HSE06 gives hexagonal Rb$_5$AgP$_2$ (space group P6$_3$/mmc, #194) a calculated band gap of 0.87 eV.

HSE06 gives rhombohedral Tl$_2$PtNp$_3$O$_{12}$ (space group R-3m, #166) a calculated band gap of 2.57 eV.